{"formula": "Cs2HI3Cl2", "sg": "C2/m", "xc": "r2SCAN meta-GGA", "net moment per formula unit [μB]": 0.00}
{"formula": "LiSbSe2", "sg": "P-3m1", "xc": "r2SCAN+rVV10", "total spin moment [μB/formula unit]": 0.00}
{"formula": "MnHg2TeO6", "sg": "P-1", "xc": "PBE+U", "net moment per formula unit [μB]": 0.00}
{"formula": "MnCoAs", "sg": "Pnma", "xc": "r2SCAN meta-GGA", "net moment [μB/formula unit]": 3.08}
{"formula": "Be16OSe8S7", "sg": "I-42m", "xc": "r2SCANh", "magnetic moment [μB per formula unit]": 0.00}
{"formula": "Ta4Co7Ag", "sg": "R-3m", "xc": "DFT (PBEsol)", "remark": "another spin order may be lower", "magnetic moment [μB per formula unit]": 0.86}
{"formula": "Cr3OsO8", "sg": "Cmmm", "xc": "r2SCAN meta-GGA", "net moment per formula unit [μB]": 0.00}
{"formula": "cubic Laves phase LaAl2", "sg": "Fd-3m", "xc": "r2SCAN meta-GGA", "total magnetic moment [μB/formula unit]": 0.00}